4H-barium ruthenium trioxide (BaRuO3) (P63/mmc) was studied in r2SCAN meta-GGA, where its energy above hull equals 0.0 meV/atom, its cohesive energy equals 5.42 eV/atom, its states at Fermi level equals 0.33 per eV per atom, its unenhanced Sommerfeld coefficient equals 3.90 mJ/(mol K²) and its density equals 6.97 g/cm³. pyrochlore Lu2Ge2O7 (Fd-3m) was studied in PET-MAD corrected by r²SCAN, by thermodynamic integration, where its melting point equals 1675 K, its heat of fusion by a potential corrected by DFT equals 154 kJ/mol and its change of volume on melting by a potential corrected by DFT equals 17.5 %. CaPd2P2 (I4/mmm) was studied in r2SCAN meta-GGA, where its vibrational entropy (50 K) equals 19.0 J/(mol K), its vibrational entropy (100 K) equals 57.5 J/(mol K), its vibrational entropy (200 K) equals 121.5 J/(mol K), its vibrational entropy (298 K) equals 166.0 J/(mol K), its vibrational entropy (600 K) equals 249.5 J/(mol K) and its vibrational entropy (1000 K) equals 312.0 J/(mol K). Within r2SCAN meta-GGA, Ag4AuZn (Amm2) is found to have an energy above hull of 53 meV/atom, a cohesive energy of 2.76 eV/atom, a states at Fermi level of 0.28 per eV per atom, an unenhanced Sommerfeld coefficient of 3.96 mJ/(mol K²), a density of 11.41 g/cm³ and a formation energy with spin-orbit coupling of -0.031 eV/atom. Nb2N3 (Pnma) was studied in r2SCAN meta-GGA, where its energy above hull equals 13 meV/atom, its cohesive energy equals 6.57 eV/atom, its states at Fermi level equals 0.24 per eV per atom, its unenhanced Sommerfeld coefficient equals 2.80 mJ/(mol K²) and its density equals 7.57 g/cm³. TaVN2 (P31m) was studied in PBEsol+DMFT, where its electronic heat capacity coefficient γ equals 1.132 mJ/(mol K²). Within r²SCAN+rVV10, CuSc6I10 (P-1) is found to have an energy above hull of 9 meV/atom, a cohesive energy of 3.77 eV/atom, a states at Fermi level of 0.50 per eV per atom, an unenhanced Sommerfeld coefficient of 19.9 mJ/(mol K²), a density of 4.92 g/cm³ and a formation energy with spin-orbit coupling of -1.166 eV/atom. Within PBEsol+DMFT, CoPt2Ni3 (P-3m1) is found to have an electronic heat capacity coefficient γ of 135.78 mJ/(mol K²). amorphous Si94Y6 oxynitride with 35% N was studied in r²SCAN+rVV10 (remark: a learned potential made the glass), where its vibrational entropy at 300 K equals 1.50 k_B per atom and its zero-point energy equals 105 meV/atom. CoGa2 (Fm-3m) was studied in PBEsol+DMFT, where its electronic heat capacity coefficient γ equals 6.498 mJ/(mol K²). Cu3Al4PaO12 (Im-3) was studied in r2SCAN meta-GGA, where its energy above hull equals 40 meV/atom, its cohesive energy equals 5.85 eV/atom, its states at Fermi level equals 0.63 per eV per atom, its unenhanced Sommerfeld coefficient equals 30.0 mJ/(mol K²), its density equals 6.52 g/cm³ and its formation energy with spin-orbit coupling equals -2.524 eV/atom. Experiment gives CoAsS (Pca21) a heat capacity of 68.7 J/(mol K) (283 to 373 K, mean over range). cobalt arsenide sulfide (CoAsS) (Pca21) was studied in r2SCAN meta-GGA, where its isochoric heat capacity (50 K) equals 6.0 J/(mol K), its isochoric heat capacity (100 K) equals 27.3 J/(mol K), its isochoric heat capacity (200 K) equals 54.9 J/(mol K), its isochoric heat capacity (298 K) equals 64.5 J/(mol K), its isochoric heat capacity (600 K) equals 72.0 J/(mol K) and its isochoric heat capacity (1000 K) equals 73.8 J/(mol K). Within PET-OMAD-S (machine-learned potential), WGe3O8 (Immm) is found to have a mean linear thermal expansion coefficient at 300 K of 8.307 10⁻⁶/K, a mean Grüneisen parameter at 300 K of 1.563, a heat capacity at constant pressure at 300 K of 228.5 J/(mol K) and an entropy at 298.15 K of 202.1 J/(mol K). LaPrCu2O6 (R32) (superlattice with a 1 + 1 repeat) was studied in PBEsol+DMFT, where its electronic heat capacity coefficient γ equals 5.81 mJ/(mol K²). Within r2SCAN meta-GGA, HfTi4Ta (C2/m) is found to have an energy above hull of 99 meV/atom, a cohesive energy of 5.42 eV/atom, a states at Fermi level of 1.28 per eV per atom, an unenhanced Sommerfeld coefficient of 18.18 mJ/(mol K²), a density of 8.23 g/cm³ and a formation energy with spin-orbit coupling of 0.082 eV/atom. Ni13Ga5 (C2/m) was studied in r2SCAN meta-GGA, where its energy above hull equals 29 meV/atom, its cohesive energy equals 4.42 eV/atom, its states at Fermi level equals 0.65 per eV per atom, its unenhanced Sommerfeld coefficient equals 27.7 mJ/(mol K²) and its density equals 9.17 g/cm³. Within PBEsol+DMFT, ScRu2P2 (I4/mmm) is found to have an electronic heat capacity coefficient γ of 4.390 mJ/(mol K²). Ti2SiGe (P21/c) (2 + 2 superlattice) was studied in PBEsol+DMFT, where its electronic heat capacity coefficient γ equals 2.416 mJ/(mol K²). La2RhPt3Ga4 (P-4m2) was studied in r2SCAN meta-GGA, where its energy above hull equals 0.0 meV/atom, its cohesive energy equals 5.22 eV/atom, its states at Fermi level equals 0.63 per eV per atom, its unenhanced Sommerfeld coefficient equals 14.7 mJ/(mol K²), its density equals 10.73 g/cm³ and its formation energy with spin-orbit coupling equals -1.046 eV/atom. TlCu2(SeO3)2 (P-1) was studied in r2SCAN meta-GGA, where its energy above hull equals 73 meV/atom, its cohesive energy equals 3.64 eV/atom, its states at Fermi level equals 0.20 per eV per atom, its unenhanced Sommerfeld coefficient equals 5.1 mJ/(mol K²), its density equals 4.88 g/cm³ and its formation energy with spin-orbit coupling equals -0.715 eV/atom. Within r2SCAN meta-GGA, Ca2PdInO6 (P21/c) is found to have an energy above hull of 85 meV/atom, a cohesive energy of 4.65 eV/atom, a states at Fermi level of 0.47 per eV per atom, an unenhanced Sommerfeld coefficient of 11.0 mJ/(mol K²) and a density of 5.42 g/cm³. Within PBEsol+DMFT, Co2Pd2Ni3 (Imm2) is found to have an electronic heat capacity coefficient γ of 210.77 mJ/(mol K²). Within PBEsol+DMFT, Ta2HfVN4 (P4mm) is found to have an electronic heat capacity coefficient γ of 13.992 mJ/(mol K²). ErCoO3 (Pnma) was studied in r²SCAN+U, where its vibrational entropy (50 K) equals 5.0 J/(mol K), its vibrational entropy (100 K) equals 19.5 J/(mol K), its vibrational entropy (200 K) equals 54.5 J/(mol K), its vibrational entropy (298 K) equals 87.0 J/(mol K), its vibrational entropy (600 K) equals 160.5 J/(mol K) and its vibrational entropy (1000 K) equals 221.0 J/(mol K). Within r²SCAN+U, CrVO3 (R-3) is found to have a vibrational entropy (50 K) of 1.5 J/(mol K), a vibrational entropy (100 K) of 9.5 J/(mol K), a vibrational entropy (200 K) of 39.5 J/(mol K), a vibrational entropy (298 K) of 71.0 J/(mol K), a vibrational entropy (600 K) of 144.0 J/(mol K) and a vibrational entropy (1000 K) of 204.5 J/(mol K). Within r2SCAN meta-GGA, YMg2ZnSn2 (Pmc21) is found to have an energy above hull of 118 meV/atom, a cohesive energy of 2.94 eV/atom, a states at Fermi level of 0.37 per eV per atom, an unenhanced Sommerfeld coefficient of 5.22 mJ/(mol K²), a density of 5.21 g/cm³ and a formation energy with spin-orbit coupling of -0.356 eV/atom. Sr3Zn2Ga4 (C2/m) was studied in r2SCAN meta-GGA, where its energy above hull equals 15 meV/atom, its cohesive energy equals 2.66 eV/atom, its states at Fermi level equals 0.60 per eV per atom, its unenhanced Sommerfeld coefficient equals 12.69 mJ/(mol K²) and its density equals 4.86 g/cm³. Pd2TiSb (P4/mmm) was studied in r2SCAN meta-GGA, where its energy above hull equals 129 meV/atom, its cohesive energy equals 4.37 eV/atom, its states at Fermi level equals 0.51 per eV per atom, its unenhanced Sommerfeld coefficient equals 4.76 mJ/(mol K²), its density equals 9.53 g/cm³ and its formation energy with spin-orbit coupling equals -0.510 eV/atom. CaFe2Si2 (I4/mmm) (at 2 GPa) was studied in PBEsol+DMFT, where its electronic heat capacity coefficient γ equals 42.500 mJ/(mol K²). RhMgIn3 (Pm-3m) was studied in PBEsol+DMFT, where its electronic heat capacity coefficient γ equals 5.495 mJ/(mol K²). Within PBEsol+DMFT, ZrCoSi (Cmcm) is found to have an electronic heat capacity coefficient γ of 3.825 mJ/(mol K²). Within r2SCAN meta-GGA, Li2USeS2 (C2/m) is found to have an energy above hull of 0.0 meV/atom, a cohesive energy of 4.48 eV/atom, a states at Fermi level of 0.11 per eV per atom, an unenhanced Sommerfeld coefficient of 1.56 mJ/(mol K²), a density of 5.17 g/cm³ and a formation energy with spin-orbit coupling of -1.642 eV/atom.